{"compound": "orthorhombic Sb4S2SeTe3", "space_group": "Imm2", "method": "DFT-PBEsol", "formation energy [eV/atom]": 0.0}
{"compound": "orthorhombic Li2Ti3Pt2CuAl3", "space_group": "Imm2", "method": "B3LYP", "formation energy [eV/atom]": -0.8}
{"compound": "La9InGe3S21", "space_group": "R3", "method": "DFT-r2SCAN", "formation energy [eV/atom]": -1.9}
{"compound": "tetragonal ScZr2ZnN", "space_group": "P4/mmm", "method": "SG4", "formation energy [eV/atom]": -0.9}
{"compound": "tetragonal K5InO2S", "space_group": "P4/mmm", "method": "DFT-HSE06", "formation energy [eV/atom]": -0.9}
{"compound": "orthorhombic In3GaP3Sb", "space_group": "Amm2", "method": "SOGGA11", "formation energy [eV/atom]": -0.1}
{"compound": "Ga2Te", "space_group": "P-1", "method": "r2SCAN+rVV10", "formation energy [eV/atom]": -0.2}
{"compound": "monoclinic Ba6Bi2PTe", "space_group": "P21/c", "method": "r2SCAN+rVV10", "formation energy [eV/atom]": -1.3}
{"compound": "orthorhombic Ag2SnSe2S", "space_group": "Cmc21", "method": "r2SCAN+rVV10", "formation energy [eV/atom]": -0.3}
{"compound": "rhombohedral CuSn2As2", "space_group": "R-3m", "method": "rev-vdW-DF2", "formation energy [eV/atom]": 0.0}
{"compound": "cubic Ti3GaN", "space_group": "Pm-3m", "method": "DFT-r2SCAN", "formation energy [eV/atom]": -1.1}
{"compound": "V3Ge0.5As0.5", "space_group": "Pm-3n", "system": "disordered solid solution", "method": "DFT-r2SCAN", "formation energy [eV/atom]": -0.5}
{"compound": "tetragonal Au5NiAs", "space_group": "P4/mmm", "method": "DFT (LDA)", "formation energy [eV/atom]": 0.1}
{"compound": "Ca4Ir0.25Pd0.75O6", "space_group": "R-3c", "system": "disordered solid solution", "method": "DFT-r2SCAN", "formation energy [eV/atom]": -2.6}
{"compound": "rhombohedral KSr2Ca2N2ClF2", "space_group": "R3m", "method": "DFT-r2SCAN", "formation energy [eV/atom]": -2.1}
{"compound": "rhombohedral BaPtF6 (barium hexafluoridoplatinate(IV))", "space_group": "R-3m", "method": "DFT-r2SCAN", "formation energy [eV/atom]": -2.7}
{"compound": "tetragonal Sc3TiPt4", "space_group": "I4/mmm", "method": "DFT-r2SCAN", "formation energy [eV/atom]": -1.2}
{"compound": "Sc3Zr2Co2", "space_group": "C2/m", "method": "MACE-MPA-0 (machine-learned potential)", "formation energy [eV/atom]": -0.2}
{"compound": "AlRu2O6", "space_group": "P321", "method": "DFT-r2SCAN", "formation energy [eV/atom]": -1.7}
{"compound": "triclinic V5O12", "space_group": "P1", "method": "r2SCAN+U", "formation energy [eV/atom]": -2.3}
{"compound": "orthorhombic ZnIn2O4 (zinc indate)", "space_group": "Cmcm", "method": "SevenNet-0 (machine-learned potential)", "formation energy [eV/atom]": -1.4}
{"compound": "RbNaSe3", "space_group": "Cmc21", "method": "r2SCAN+rVV10", "formation energy [eV/atom]": -0.9}
{"compound": "cubic KW31", "space_group": "Fm-3m", "system": "nonmagnetic calculation", "method": "DFT-r2SCAN", "formation energy [eV/atom]": 0.2}
{"compound": "orthorhombic CaAu", "space_group": "Cmcm", "method": "r2SCAN+rVV10", "formation energy [eV/atom]": -0.8}